Calculated properties

r2SCAN+rVV10 run on Bi3SbS6 in No. 6 finished: bulk modulus = 35 GPa
DFT (r2SCAN) run on Y3Pd2CuAl3 in P-62m finished: bulk modulus = 98 GPa
DFT (r2SCAN) run on SnPtBa in No. 12 finished: bulk modulus = 37 GPa
r2SCAN+U run on V2Ti2CrO8 in No. 1 finished: bulk modulus = 190 GPa
DFT (r2SCAN) run on Ni2YBaP2 in No. 164 finished: bulk modulus = 99 GPa
DFT-PBEsol run on La4SiSeS2 in No. 10 finished: bulk modulus = 76 GPa
DFT (r2SCAN) run on MnNiNd2Ca2O8 in No. 67 finished: bulk modulus = 154 GPa
DFT (r2SCAN) run on IrZnSr2O6 in No. 87 finished: bulk modulus = 150 GPa